Calculated properties

DFT-PBEsol predicts that LiInO2 [P6_3/mmc, no. 194] (fixed YLiO2 cell) has an average electron effective mass of 0.30 m_0.
r2SCAN+rVV10+SOC gives Si4CGe3 [P3m1, no. 156] (remark: doubtful: it includes the strain energy of another functional's geometry) a formation energy from the elements of 0.28 eV atom⁻¹.
r2SCAN + spin-orbit coupling gives Na2CsCl3 [Immm, no. 71] a SOC-induced valence-band spin splitting of 0.00 meV, a k-linear spin-splitting coefficient of the valence band of 0.00 eV Å, a spin splitting Δ_CB of 0.00 meV and a spin-splitting coefficient α_CB of 0.00 eV Å.
DFT-PBEsol predicts that ScYLa2O6 [P2_1/c, no. 14] has a harmonic mean of the directional hole effective masses of 1.788 m_0, a Voigt–Reuss–Hill shear modulus of 70.67 GPa, an aggregate Young's modulus Y (VRH) of 184.2 GPa, a Poisson's ratio (Voigt–Reuss–Hill average) of 0.303 and a longitudinal wave speed c_L in a polycrystal of 6.446 km/s.
DFT (r2SCAN) predicts that IrLiTe2 [P-3m1, no. 164] has a min. optical phonon freq. at Γ (imag. as negative) of 146.9 cm⁻¹.
DFT (r2SCAN) gives Co3Pt [Pmm2] a calculated band gap of 0.00 eV.
r2SCAN+rVV10 gives tetragonal Si3Ge (210) [diamond structure (310)] on monoclinic MgMoO4 (110) a smallest cross-interface atomic separation of 1.71 Å.
r2SCAN+U and HSE06 gives Cs4CaNi3F12 [R-3m] a static ε_r of 6.4.
r2SCAN with HSE06 band edges predicts that the Mo vacancy (V_{Mo}) in Fe2MoP12 [Pbcn, no. 60] (optimal growth conditions for forming the defect) (remark: further charges may be stable) has a defect formation enthalpy with the Fermi energy at midgap of 3.78 eV.
DFT (r2SCAN) gives Ga2IrZr6 [P-62m, no. 189] a calculated band gap with SOC of 0.00 eV.
r2SCAN+rVV10 predicts that CsGdHgS3 [Cmcm] has a hull distance of 1 meV atom⁻¹, an atomisation energy per atom of 4.02 eV atom⁻¹, a crystallographic density D_x of 5.71 g/cm3 and a formation energy with SOC of -1.522 eV atom⁻¹.
DFT (r2SCAN) predicts that lithium metaantimonate (LiSbO3) [Pnna, no. 52] has a one-dimensional rms displacement of Li atoms at 298 K of 0.127 Å, a one-dimensional rms displacement of Sb atoms at 298 K of 0.058 Å and a one-dimensional rms displacement of O atoms at 298 K of 0.078 Å.